Simulation summary

According to r²SCAN, langasite-type La3Zn3SbSi2O14 has a r2SCAN band gap without spin-orbit coupling of 3.99 eV.